Formula & Space group & Theory & Unit cell volume (6 atoms) [Å³] \\
\hline
intermetallic YTiPt & P4/nmm, no. 129 & rMS-RPBEl & 130.0 \\